Computed values

According to r²SCAN+rVV10, Li3Si2 (R-3m) has a total spin moment of 0.00 μB/formula unit.
At the vdW-DF2 level, RbCoF3 (Pm-3m) (remark: in its own antiferromagnetic order) shows a total magnetic moment of 0.00 μB per formula unit.
According to DFT-r2SCAN, LaMn2Ga2 (I4/mmm) (remark: not the ground state) has a magnetic moment of 7.4 μB per formula unit.
At the DFT-r2SCAN level, Cd2SiS4 (I-42m) shows a total spin moment of 0.00 μB/formula unit.
At the r²SCAN+rVV10 level, CsCl-type MgTl shows a total magnetic moment of 0.00 μB per formula unit.
According to DFT-PBEsol, IrO2 (P42/mnm) has a magnetic moment per formula unit of 0.00 μB.
According to DFT-r2SCAN, Ba3Cr2MoO9 (P63/mmc) has a total magnetic moment of 0.00 μB/formula unit.
According to DFT-r2SCAN, Zr4VRu5 (P4/mmm) has a net moment of 0.00 μB/formula unit.
At the DFT-r2SCAN level, Fe3Pt (P4/mbm) shows a magnetic moment of 9.30 μB per formula unit.
At the DFT-r2SCAN level, CuCd2GaSe4 (I-42m) shows a total magnetic moment per formula unit of 0.00 μB.
At the DFT-r2SCAN level, CsRb2ZnF6 (P21/c) shows a total magnetic moment of 1.0 μB per formula unit.
At the DFT-r2SCAN level, Fe3GaB2 (P6/mmm) shows a total magnetic moment per formula unit of 0.00 μB.